{"compound": "Ba2ZnBiSb", "space_group": "Cmc21", "system": "holes", "method": "HSE06 with spin–orbit coupling", "S (900 K, doping 1e+19 cm⁻³) [uV/K]": 210, "S (900 K, doping 1e+20 cm⁻³) [uV/K]": 169, "S (900 K, doping 1e+21 cm⁻³) [uV/K]": 47}
{"compound": "cesium lanthanum cadmium telluride (CsLaCdTe3)", "space_group": "Cmcm, #63", "system": "electrons as charge carriers", "method": "r²SCAN with spin–orbit coupling", "S (900 K, doping 1e+18 cm⁻³) [uV/K]": -659, "S (900 K, doping 1e+19 cm⁻³) [uV/K]": -461, "S (900 K, doping 1e+20 cm⁻³) [uV/K]": -267, "S (900 K, doping 1e+21 cm⁻³) [uV/K]": -108}
{"compound": "SrHf(BO3)2", "space_group": "R-3, #148", "system": "holes in the valence band", "method": "HSE06 with spin–orbit coupling", "S (900 K, doping 1e+18 cm⁻³) [uV/K]": 821, "S (900 K, doping 1e+19 cm⁻³) [uV/K]": 622, "S (900 K, doping 1e+20 cm⁻³) [uV/K]": 424, "S (900 K, doping 1e+21 cm⁻³) [uV/K]": 228}
{"compound": "ScTiSbO6", "space_group": "P-31c, #163", "system": "holes in the valence band", "method": "HSE06 with spin–orbit coupling", "S (900 K, doping 1e+18 cm⁻³) [uV/K]": 866, "S (900 K, doping 1e+19 cm⁻³) [uV/K]": 667, "S (900 K, doping 1e+20 cm⁻³) [uV/K]": 469, "S (900 K, doping 1e+21 cm⁻³) [uV/K]": 273}
{"compound": "tetragonal sodium aluminium hydride", "system": "electrons as charge carriers", "method": "HSE06 with spin–orbit coupling", "S (900 K, doping 1e+18 cm⁻³) [uV/K]": -740, "S (900 K, doping 1e+19 cm⁻³) [uV/K]": -542, "S (900 K, doping 1e+20 cm⁻³) [uV/K]": -349, "S (900 K, doping 1e+21 cm⁻³) [uV/K]": -176}
{"compound": "lithium peroxide", "space_group": "C2/m, #12", "system": "electrons as charge carriers", "method": "r²SCAN with spin–orbit coupling", "S (900 K, doping 1e+18 cm⁻³) [uV/K]": -711, "S (900 K, doping 1e+19 cm⁻³) [uV/K]": -513, "S (900 K, doping 1e+20 cm⁻³) [uV/K]": -316, "S (900 K, doping 1e+21 cm⁻³) [uV/K]": -136}
{"compound": "Ba3Ta2O8", "space_group": "R-3m", "system": "holes", "method": "HSE06 with spin–orbit coupling", "S (900 K, doping 1e+18 cm⁻³) [uV/K]": 865, "S (900 K, doping 1e+19 cm⁻³) [uV/K]": 667, "S (900 K, doping 1e+20 cm⁻³) [uV/K]": 468, "S (900 K, doping 1e+21 cm⁻³) [uV/K]": 270}
{"compound": "rubidium telluride (Rb2Te5)", "space_group": "C2/m, #12", "system": "holes in the valence band", "method": "r²SCAN with spin–orbit coupling", "remark": "The undoped crystal's own electrons and holes change the coefficient by 10 μV/K or more up to 10¹⁸ per cm³ at 600 K and up to 10¹⁹ at 900 K, and the second set's often at heavier doping and lower temperature too. Those values, of which some even have their sign reversed, hang on the gap, and on giving electrons and holes the same relaxation time. r2SCAN usually makes a gap too narrow. HSE06 gives these bands a gap of 0.76 eV", "S (900 K, doping 1e+18 cm⁻³) [uV/K]": -171, "S (900 K, doping 1e+19 cm⁻³) [uV/K]": 68, "S (900 K, doping 1e+20 cm⁻³) [uV/K]": 226, "S (900 K, doping 1e+21 cm⁻³) [uV/K]": 115}
{"compound": "monoclinic germanium arsenide", "system": "holes in the valence band", "method": "HSE06 with spin–orbit coupling", "S (900 K, doping 1e+18 cm⁻³) [uV/K]": 513, "S (900 K, doping 1e+19 cm⁻³) [uV/K]": 394, "S (900 K, doping 1e+20 cm⁻³) [uV/K]": 200, "S (900 K, doping 1e+21 cm⁻³) [uV/K]": 57}
{"compound": "calcium magnesium oxide (Ca3MgO4)", "space_group": "Cmmm, #65", "system": "electrons as charge carriers", "method": "HSE06 with spin–orbit coupling", "S (900 K, doping 1e+18 cm⁻³) [uV/K]": -655, "S (900 K, doping 1e+19 cm⁻³) [uV/K]": -458, "S (900 K, doping 1e+20 cm⁻³) [uV/K]": -269, "S (900 K, doping 1e+21 cm⁻³) [uV/K]": -120}
{"compound": "InSiP3", "space_group": "Pnma, #62", "system": "holes in the valence band", "method": "r²SCAN with spin–orbit coupling", "remark": "The undoped crystal's own electrons and holes change the coefficient by 10 μV/K or more up to 10¹⁸ per cm³ at 300 K, up to 10¹⁹ at 600 K and up to 10²⁰ at 900 K, and the second set's often at heavier doping and lower temperature too. Those values, of which some even have their sign reversed, hang on the gap, and on giving electrons and holes the same relaxation time. r2SCAN usually makes a gap too narrow. HSE06 gives these bands a gap of 0.50 eV", "S (900 K, doping 1e+18 cm⁻³) [uV/K]": -27, "S (900 K, doping 1e+19 cm⁻³) [uV/K]": 10, "S (900 K, doping 1e+20 cm⁻³) [uV/K]": 156}
{"compound": "barium yttrium zinc oxide (BaY2ZnO5)", "space_group": "Pnma, #62", "system": "electrons as charge carriers", "method": "r²SCAN with spin–orbit coupling", "S (900 K, doping 1e+18 cm⁻³) [uV/K]": -690, "S (900 K, doping 1e+19 cm⁻³) [uV/K]": -492, "S (900 K, doping 1e+20 cm⁻³) [uV/K]": -295, "S (900 K, doping 1e+21 cm⁻³) [uV/K]": -107}
{"compound": "SrTi(PO4)2", "space_group": "C2/c, #15", "system": "electrons as charge carriers", "method": "r²SCAN with spin–orbit coupling", "S (900 K, doping 1e+18 cm⁻³) [uV/K]": -804, "S (900 K, doping 1e+19 cm⁻³) [uV/K]": -605, "S (900 K, doping 1e+20 cm⁻³) [uV/K]": -406, "S (900 K, doping 1e+21 cm⁻³) [uV/K]": -204}
{"compound": "Ba2MgB2S6", "space_group": "C2/m, #12", "system": "electrons as charge carriers", "method": "HSE06 with spin–orbit coupling", "S (900 K, doping 1e+18 cm⁻³) [uV/K]": -654, "S (900 K, doping 1e+19 cm⁻³) [uV/K]": -456, "S (900 K, doping 1e+20 cm⁻³) [uV/K]": -259, "S (900 K, doping 1e+21 cm⁻³) [uV/K]": -83}
{"compound": "iridium(IV) sulfide", "space_group": "Pnma, #62", "system": "holes in the valence band", "method": "r²SCAN with spin–orbit coupling", "remark": "The undoped crystal's own electrons and holes change the coefficient by 10 μV/K or more up to 10¹⁸ per cm³ at 600 K and up to 10²⁰ at 900 K, and the second set's often at heavier doping and lower temperature too. Those values hang on the gap, and on giving electrons and holes the same relaxation time. r2SCAN usually makes a gap too narrow. HSE06 gives these bands a gap of 1.11 eV", "S (900 K, doping 1e+18 cm⁻³) [uV/K]": 117, "S (900 K, doping 1e+19 cm⁻³) [uV/K]": 232, "S (900 K, doping 1e+20 cm⁻³) [uV/K]": 338, "S (900 K, doping 1e+21 cm⁻³) [uV/K]": 158}
{"compound": "Y3GaS6", "space_group": "Cmc21", "system": "electrons", "method": "HSE06 with spin–orbit coupling", "S (900 K, doping 1e+18 cm⁻³) [uV/K]": -717, "S (900 K, doping 1e+19 cm⁻³) [uV/K]": -518, "S (900 K, doping 1e+20 cm⁻³) [uV/K]": -322, "S (900 K, doping 1e+21 cm⁻³) [uV/K]": -132}